First-principles data

With DFT (r2SCAN), we obtain for monoclinic calcium metatantalate (space group #12) an elastic Debye temperature of 403.4 K. With DFT (PBEsol), we obtain for MgZn3SeTe3 (space group P3m1) (on the lattice of MgCd3SeTe3) an elastic Debye temperature of 196.2 K.